Formula  Space group  Method  Result
La₃BiO₃  C2/c, #15  r2SCAN  cell volume V (112 atoms) 2776 Å³
YPd₄Au₅  C2/m, #12  r2SCAN  cell volume V (20 atoms) 346.8 Å³